According to r2SCAN+U, the barium plutonium fluoride BaPu2F8 in P-1, #2 has a net moment per formula unit of 0.00 μB.
At the DFT-LDA level, the cesium potassium manganese fluoride Cs2KMnF6 in Fm-3m, #225 shows a net moment per formula unit of 4.0 μB.
According to HSE, Sr2SnO4 in P42/ncm has a net moment per formula unit of 0.00 μB.
At the r2SCAN+U level, the rubidium iron fluoride Rb3FeF5 in P4/mmm, #123 shows a net moment per formula unit of 0.00 μB.
At the r²SCAN level, the terbium iron chloride TbFeCl in R-3m, #166 (remark: 4f moments left out; the magnetic order is undecided) shows a net moment per formula unit of 1.17 μB.
According to r²SCAN, intermetallic Au3Tl2In in P63/mmc, #194 has a net moment per formula unit of 0.00 μB.
According to GGA-PBEsol, W2Fe3As in P63/mmc (remark: another spin order may be lower) has a net moment per formula unit of 3.36 μB.
At the GGA-PBEsol level, CoCu2 in Fm-3m (remark: another spin order may be lower) shows a net moment per formula unit of 1.75 μB.
According to MS-B86bl, intermetallic Mn2AgAl3 in P4/mmm, #123 (remark: other calculations of this phase find no net moment) has a net moment per formula unit of 4.97 μB.
According to r²SCAN, the rhodium niobium nitride RhNb15N16 in Fmm2, #42 (remark: the magnetic order is undecided) has a net moment per formula unit of 1.11 μB.
At the r²SCAN level, Y12Co5Cu2 in Imm2 shows a net moment per formula unit of 2.82 μB.
According to r²SCAN, the hafnium boride Hf5B2 in Cmc21, #36 has a net moment per formula unit of 0.00 μB.
According to r²SCAN, intermetallic Zr2V2FeCo in Amm2, #38 has a net moment per formula unit of 0.00 μB.
At the r2SCAN+rVV10 level, Ca2TiRuO6 in P4/mmm (remark: another spin order may be lower) shows a net moment per formula unit of 2.0 μB.
At the r²SCAN level, the silver niobium sulfide Ag2Nb3S6 in Cmc21, #36 shows a net moment per formula unit of 0.00 μB.
According to r2SCAN+rVV10, the potassium uranium bromide K2UBr6 in P-31m, #162 has a net moment per formula unit of 2.00 μB.
According to GGA-PBEsol, Eu3Sb5O12 in I-43m, #217 has a net moment per formula unit of 18.0 μB.
At the r²SCAN level, intermetallic IrPt in R-3m, #166 shows a net moment per formula unit of 0.00 μB.
At the r2SCAN+rVV10 level, Na2LiAs in P63/mmc shows a net moment per formula unit of 0.00 μB.
According to r²SCAN, the lanthanum titanium gold oxide La2TiAu4O2 in I4/mmm, #139 (remark: the magnetic order is undecided) has a net moment per formula unit of 0.00 μB.
At the r²SCAN level, KBa3AgHgSb2 in Pmm2 shows a net moment per formula unit of 0.00 μB.
According to r2SCAN+rVV10, CsRbH2 in Fm-3m has a net moment per formula unit of 0.00 μB.
At the PBE+SOC level, the manganese nickel selenide MnNiSe2 in R-3m, #166 (remark: doubtful) shows a net moment per formula unit of 3.08 μB.
At the r²SCAN level, Ba2HfNb4O9 in P4/mmm shows a net moment per formula unit of 0.00 μB.
At the r²SCAN level, the chromium vanadium molybdenum oxide Cr2VMo2O12 in Pbcn, #60 (remark: the magnetic order is undecided) shows a net moment per formula unit of 0.00 μB.
At the r²SCAN level, intermetallic LiMg2Sn2 in P-3m1, #164 shows a net moment per formula unit of 0.00 μB.
At the r²SCAN level, Y6SbS6 in R-3 shows a net moment per formula unit of 0.00 μB.
At the GGA-PBE level, V4Mn3Fe5 in P63/mmc (remark: another spin order may be lower) shows a net moment per formula unit of 1.02 μB.
According to AM05, the potassium gold iron hydride K2AuFeH6 in P4/mmm, #123 (remark: another spin order may be lower) has a net moment per formula unit of 1.80 μB.
According to AK13, Ba2UCuO6 in I4/m (remark: other calculations of this phase find no net moment) has a net moment per formula unit of 1.00 μB.
At the GGA-PBE level, intermetallic CeLiBi in F-43m, #216 (remark: another spin order may be lower) shows a net moment per formula unit of 1.37 μB.
At the r2SCAN+U level, the sodium cobalt gold oxide NaCo2AuO4 in P-3m1, #164 shows a net moment per formula unit of 0.00 μB.